DFT results

CeEu2TaO6 (P21/c)
functional: r2SCAN+U
site moments (Ce): 0.97 μB
site moments (Eu): 6.66 μB
site moments (Ta): 0.04 μB

Cmc21 Si2N2O(100) on P63/mmc CuAlO2(11-20)
functional: r2SCAN+rVV10
shortest distance across: 1.63 Å

cubic La₃Pt₆Ga₂ (Im3̄m)
functional: r²SCAN
magnetisation: 0.046 T
spin polarisation at Fermi level: 46 %

tetragonal Sc₃O₄Br (P4/mmm)
functional: GGA-PBEsol
remark: doubtful: the cell is unstable against strain in DFT
elastic constant C11: 227.1 GPa
elastic constant C12: 92.48 GPa
elastic constant C13: 19.75 GPa
elastic constant C33: 107.9 GPa
elastic constant C44: -16.39 GPa

tetragonal LaAsO₄ (I4₁/amd)
functional: r²SCAN
electronic permittivity by r2SCAN: 3.39

trigonal Tm₂O₂Se (P3̄m1)
functional: r²SCAN
density: 9.14 g/cm³
energy above competing phases: -82 meV/atom

trigonal Ba₂Pd₁₂As₇ (P3̄)
functional: r²SCAN
volume: 18.0 Å³ per atom

triclinic Sr₃Ag₃Zn₇Ga (P1), close pair
functional: HSE12s
density of states within about 0.4 eV of the Fermi level: 0.378 states/eV per atom